1. alpha-magnesium bismuthide, Al at the Mg position, Wyckoff position 2d (1/3, 2/3, 0.37), most favorable growth conditions for the defect: r2SCAN+rVV10 with HSE06 band edges E_f(q = +1, E_F = E_VBM) 0.21 eV, E_f(q = 0, E_F = E_VBM) 0.45 eV
2. 6R-calcium disilicide [R-3m], electron transport: r2SCAN + SOC (remark: The undoped crystal's own electrons and holes change the coefficient by 10 μV/K or more up to 10²¹ per cm³ at 300 K, up to 10²¹ at 600 K and up to 10²¹ at 900 K, and the second set's often at heavier doping and lower temperature too. Those values hang on the overlap, and on giving electrons and holes the same relaxation time. r2SCAN can close a real gap. HSE06 gives these bands no gap) Seebeck coefficient S at T = 900 K and doping concentration 1e+18 cm⁻³ -28 μV/K, Seebeck coefficient S at T = 900 K and doping concentration 1e+19 cm⁻³ -28 μV/K, Seebeck coefficient S at T = 900 K and doping concentration 1e+20 cm⁻³ -27 μV/K, Seebeck coefficient S at T = 900 K and doping concentration 1e+21 cm⁻³ -24 μV/K
3. tetragonal SrMg4In8 [I4/mmm], (100) face: RPBE (remark: relaxed again to a volume 8% larger than its try's) E_ads(H) from RPBE 0.04 eV
4. hexagonal RbScTe2 [P63/mmc]: r²SCAN E_form -1.48 eV per atom
5. monoclinic Cu7Zn3 [C2/m]: r²SCAN L* 90, CIELAB a* 2, yellowness (b*) 28, C*_ab 28
6. monoclinic Ag3Al5 [P2/m]: r²SCAN room-temperature resistivity 7.6 μΩ cm
7. B2 FeCo [Pm-3m], at a temperature of 600 K: r²SCAN (remark: metallic, and in good metals electrons carry most of the heat; by PBEsol, their part is 310 W/(m K) at 300 K; the lattice part leaves out scattering by electrons, so may be too high) lattice thermal conductivity κ_L 43 W/m·K, isotope-pure lattice thermal conductivity (LTC) 43 W/m·K, lattice thermal conductivity κ_L for 100 nm grains 32 W/m·K, lattice contribution to the thermal diffusivity 12 mm²/s, C_V 3.53 MJ/(m³ K), anharmonic phonon linewidth as a percentage of phonon frequency (weighted by heat capacity) 0.49
8. Hf2TaCoSi4 [Pmm2]: r²SCAN theoretical density 9.572 g/cm3, avg. NN distance r_NN 2.454 Å, lattice constant a 3.720 Å, unit-cell parameter b 6.848 Å, cell length c 4.829 Å, average of the 6 shortest interatomic distances from the Co site 2.327 Å
9. tetragonal CuGaGeTe4 [I-4]: r2SCAN+rVV10 shifted to the HSE06 gap n(0) 3.44, optical permittivity ε_opt 11.8, refractive index n (λ = 589 nm) 3.85, birefringence in the long-wavelength limit 0.045, double refraction for 589 nm light 0.261, direct absorption onset at α = 1 μm⁻¹ 1.32 eV
10. orthorhombic Ni3IrCo4 [C222]: PBEsol (remark: doubtful: it relaxed to a cell whose proportions differ from the given one's by over 8%) magnetic moment 1.09 μ_B/atom
11. orthorhombic Sc3Pd2Al9 [Immm]: r²SCAN interband contribution to ε_2 at 0.5 eV 54, interband contribution to ε_2 at 0.75 eV 42, interband contribution to ε_2 at 1 eV 39, interband contribution to ε_2 at 1.25 eV 38, interband contribution to ε_2 at 1.5 eV 35, interband contribution to ε_2 at 2 eV 25
12. monoclinic ZnFeAs2O7 [P21/c]: HSE06 maximum magnitude of the atomic-sphere moment μ(Fe) 3.38 μB
13. tetragonal K2BaFeO4 [I-4]: r2SCAN+U shifted to the HSE06 gap n(0) 1.86, optical permittivity ε_opt 3.47, refractive index n (λ = 589 nm) 1.94, birefringence in the long-wavelength limit 0.214, double refraction for 589 nm light 0.265, Abbe no. 13
14. monoclinic Sr2VF6 [P21/c]: r2SCAN+U shifted to the HSE06 gap direct absorption onset at α = 1 μm⁻¹ 5.16 eV, calculated E_onset − E_g 1.35 eV, direct absorption onset at α = 10 μm⁻¹ 9.67 eV, α_dir(589 nm) 0.00 per μm, ideal PCE at 0.5 μm absorber thickness (direct transitions only) 0.0 %
15. orthorhombic HfPtSi [Imm2]: WC (remark: doubtful: it includes the strain energy of another functional's geometry) total energy with respect to the F-43m structure -51.70 meV/atom
16. monoclinic Se2S [C2], As at the S position: DD-RSH-CAM ε(0/1−) − E_v 1.08 eV, E_c − ε(0/1−) 1.18 eV